Calculated properties

HSE06 + SOC run on Ba₃In₂O₆ (I4/mmm, #139), p-type conduction finished: Seebeck coefficient at 900 K and a carrier concentration of 1e+18 cm⁻³ = 683 uV/K, Seebeck coefficient at 900 K and a carrier concentration of 1e+19 cm⁻³ = 485 uV/K, Seebeck coefficient at 900 K and a carrier concentration of 1e+20 cm⁻³ = 288 uV/K, Seebeck coefficient at 900 K and a carrier concentration of 1e+21 cm⁻³ = 104 uV/K
r2SCAN + SOC run on La₅YN₆ (C2/m, #12), conduction electrons (remark: The undoped crystal's own electrons and holes change the coefficient by 10 μV/K or more up to 10¹⁸ per cm³ at 300 K, up to 10¹⁹ at 600 K and up to 10²⁰ at 900 K, and the second set's often at heavier doping and lower temperature too. Those values hang on the gap, and on giving electrons and holes the same relaxation time. r2SCAN usually makes a gap too narrow. HSE06 gives these bands a gap of 0.74 eV) finished: Seebeck coefficient at 900 K and a carrier concentration of 1e+18 cm⁻³ = -125 uV/K, Seebeck coefficient at 900 K and a carrier concentration of 1e+19 cm⁻³ = -143 uV/K, Seebeck coefficient at 900 K and a carrier concentration of 1e+20 cm⁻³ = -184 uV/K, Seebeck coefficient at 900 K and a carrier concentration of 1e+21 cm⁻³ = -72 uV/K
HSE06 + SOC run on zinc orthotitanate (Imma, #74), p-type conduction finished: Seebeck coefficient at 900 K and a carrier concentration of 1e+18 cm⁻³ = 734 uV/K, Seebeck coefficient at 900 K and a carrier concentration of 1e+19 cm⁻³ = 536 uV/K, Seebeck coefficient at 900 K and a carrier concentration of 1e+20 cm⁻³ = 341 uV/K, Seebeck coefficient at 900 K and a carrier concentration of 1e+21 cm⁻³ = 173 uV/K
HSE06 + SOC run on PtTiO₄ (I4₁md, #109), conduction electrons finished: Seebeck coefficient at 900 K and a carrier concentration of 1e+18 cm⁻³ = -709 uV/K, Seebeck coefficient at 900 K and a carrier concentration of 1e+19 cm⁻³ = -511 uV/K, Seebeck coefficient at 900 K and a carrier concentration of 1e+20 cm⁻³ = -316 uV/K, Seebeck coefficient at 900 K and a carrier concentration of 1e+21 cm⁻³ = -144 uV/K
r2SCAN + SOC run on Sr3Ag2Sc2O5S2 (I4/mmm), holes finished: Seebeck coefficient at 900 K and a carrier concentration of 1e+18 cm⁻³ = 715 uV/K, Seebeck coefficient at 900 K and a carrier concentration of 1e+19 cm⁻³ = 516 uV/K, Seebeck coefficient at 900 K and a carrier concentration of 1e+20 cm⁻³ = 318 uV/K, Seebeck coefficient at 900 K and a carrier concentration of 1e+21 cm⁻³ = 124 uV/K
r2SCAN + SOC run on half-Heusler TiIrAs (F-43m, #216), conduction electrons (remark: The undoped crystal's own electrons and holes change the coefficient by 10 μV/K or more up to 10¹⁸ per cm³ at 900 K, and the second set's often at heavier doping and lower temperature too. Those values hang on the gap, and on giving electrons and holes the same relaxation time. r2SCAN usually makes a gap too narrow. HSE06 gives these bands a gap of 1.42 eV) finished: Seebeck coefficient at 900 K and a carrier concentration of 1e+18 cm⁻³ = -556 uV/K, Seebeck coefficient at 900 K and a carrier concentration of 1e+19 cm⁻³ = -584 uV/K, Seebeck coefficient at 900 K and a carrier concentration of 1e+20 cm⁻³ = -394 uV/K, Seebeck coefficient at 900 K and a carrier concentration of 1e+21 cm⁻³ = -218 uV/K
HSE06 + SOC run on silver antimony telluride (R-3m, #166), conduction electrons finished: Seebeck coefficient at 900 K and a carrier concentration of 1e+18 cm⁻³ = 19 uV/K, Seebeck coefficient at 900 K and a carrier concentration of 1e+19 cm⁻³ = 17 uV/K, Seebeck coefficient at 900 K and a carrier concentration of 1e+20 cm⁻³ = 3 uV/K, Seebeck coefficient at 900 K and a carrier concentration of 1e+21 cm⁻³ = -73 uV/K
r2SCAN + SOC run on rock salt thulium bismuthide, conduction electrons (remark: The undoped crystal's own electrons and holes change the coefficient by 10 μV/K or more up to 10²¹ per cm³ at 300 K, up to 10²¹ at 600 K and up to 10²¹ at 900 K, and the second set's often at heavier doping and lower temperature too. Those values hang on the overlap, and on giving electrons and holes the same relaxation time. r2SCAN can close a real gap. In the DFT code and without spin-orbit coupling, HSE06 gives these bands no gap) finished: Seebeck coefficient at 900 K and a carrier concentration of 1e+18 cm⁻³ = -18 uV/K, Seebeck coefficient at 900 K and a carrier concentration of 1e+19 cm⁻³ = -18 uV/K, Seebeck coefficient at 900 K and a carrier concentration of 1e+20 cm⁻³ = -19 uV/K, Seebeck coefficient at 900 K and a carrier concentration of 1e+21 cm⁻³ = -24 uV/K
HSE06 + SOC run on tin telluride (R3m, #160), conduction electrons finished: Seebeck coefficient at 900 K and a carrier concentration of 1e+20 cm⁻³ = -224 uV/K, Seebeck coefficient at 900 K and a carrier concentration of 1e+21 cm⁻³ = -140 uV/K
r2SCAN + SOC run on hexagonal antiperovskite Ba3SbN (P63/mmc), holes (remark: The undoped crystal's own electrons and holes change the coefficient by 10 μV/K or more up to 10¹⁸ per cm³ at 900 K, and the second set's often at heavier doping and lower temperature too. Those values hang on the gap, and on giving electrons and holes the same relaxation time. r2SCAN usually makes a gap too narrow. HSE06 gives these bands a gap of 1.30 eV) finished: Seebeck coefficient at 900 K and a carrier concentration of 1e+18 cm⁻³ = 537 uV/K, Seebeck coefficient at 900 K and a carrier concentration of 1e+19 cm⁻³ = 363 uV/K, Seebeck coefficient at 900 K and a carrier concentration of 1e+20 cm⁻³ = 198 uV/K, Seebeck coefficient at 900 K and a carrier concentration of 1e+21 cm⁻³ = 106 uV/K
r2SCAN + SOC run on TaS₅ (P2₁/m, #11), p-type conduction (remark: The undoped crystal's own electrons and holes change the coefficient by 10 μV/K or more up to 10²¹ per cm³ at 300 K, up to 10²¹ at 600 K and up to 10²¹ at 900 K, and the second set's often at heavier doping and lower temperature too. Those values, of which some even have their sign reversed, hang on the overlap, and on giving electrons and holes the same relaxation time. r2SCAN can close a real gap. HSE06 gives these bands no gap) finished: Seebeck coefficient at 900 K and a carrier concentration of 1e+18 cm⁻³ = -15 uV/K, Seebeck coefficient at 900 K and a carrier concentration of 1e+19 cm⁻³ = -15 uV/K, Seebeck coefficient at 900 K and a carrier concentration of 1e+20 cm⁻³ = -16 uV/K, Seebeck coefficient at 900 K and a carrier concentration of 1e+21 cm⁻³ = -20 uV/K
r2SCAN + SOC run on Bi3ScO6 (P21/c), electrons finished: Seebeck coefficient at 900 K and a carrier concentration of 1e+18 cm⁻³ = -654 uV/K, Seebeck coefficient at 900 K and a carrier concentration of 1e+19 cm⁻³ = -457 uV/K, Seebeck coefficient at 900 K and a carrier concentration of 1e+20 cm⁻³ = -273 uV/K, Seebeck coefficient at 900 K and a carrier concentration of 1e+21 cm⁻³ = -146 uV/K
HSE06 + SOC run on Al₄As₂O₉ (Pbam, #55), p-type conduction finished: Seebeck coefficient at 900 K and a carrier concentration of 1e+18 cm⁻³ = 834 uV/K, Seebeck coefficient at 900 K and a carrier concentration of 1e+19 cm⁻³ = 636 uV/K, Seebeck coefficient at 900 K and a carrier concentration of 1e+20 cm⁻³ = 437 uV/K, Seebeck coefficient at 900 K and a carrier concentration of 1e+21 cm⁻³ = 236 uV/K
r2SCAN + SOC run on Be₂TeSe (I-42d, #122), p-type conduction finished: Seebeck coefficient at 900 K and a carrier concentration of 1e+18 cm⁻³ = 644 uV/K, Seebeck coefficient at 900 K and a carrier concentration of 1e+19 cm⁻³ = 447 uV/K, Seebeck coefficient at 900 K and a carrier concentration of 1e+20 cm⁻³ = 257 uV/K, Seebeck coefficient at 900 K and a carrier concentration of 1e+21 cm⁻³ = 108 uV/K
HSE06 + SOC run on Ba₂NBr (R-3m, #166), conduction electrons finished: Seebeck coefficient at 900 K and a carrier concentration of 1e+18 cm⁻³ = -672 uV/K, Seebeck coefficient at 900 K and a carrier concentration of 1e+19 cm⁻³ = -474 uV/K, Seebeck coefficient at 900 K and a carrier concentration of 1e+20 cm⁻³ = -279 uV/K, Seebeck coefficient at 900 K and a carrier concentration of 1e+21 cm⁻³ = -110 uV/K
HSE06 + SOC run on Sc₂SiS (R-3m, #166), p-type conduction finished: Seebeck coefficient at 900 K and a carrier concentration of 1e+18 cm⁻³ = -12 uV/K, Seebeck coefficient at 900 K and a carrier concentration of 1e+19 cm⁻³ = -12 uV/K, Seebeck coefficient at 900 K and a carrier concentration of 1e+20 cm⁻³ = -12 uV/K, Seebeck coefficient at 900 K and a carrier concentration of 1e+21 cm⁻³ = -8 uV/K